1. Cd2As3I (C2/c), electrons: HSE06 + SOC Seebeck coefficient at 300 K (doping 1e+18 per cm³) -394 μV/K, Seebeck coefficient at 300 K (doping 1e+19 per cm³) -205 μV/K, Seebeck coefficient at 300 K (doping 1e+20 per cm³) -71 μV/K, Seebeck coefficient at 300 K (doping 1e+21 per cm³) -24 μV/K